DFT results

r²SCAN+rVV10 gives C12H28N6NiS2 in P-1 a μ0M of 0.056 T.